Computed values

[N12] Ir4La2GeSi3 [P-4m2], (001) biaxial strain, ε = -2.4%: E(ε) − E(0) = 17.73 meV per atom, mean in-plane stress σ_∥ (positive = tensile) = -6.888 GPa
[r²SCAN+U] VCrMg6O8 [P4/mmm]: ε″ (interband, 3 eV) = 0.18, ε″ (interband, 5 eV) = 0.28